Simulation summary

1. YPtH3 in Pm-3m: HSE06, intrinsic part, bands filled at 300 K spin Hall conductivity in HSE06 45 ħ/e S/cm, spin Hall conductivity in HSE06 with the spin along its own flow 0 ħ/e S/cm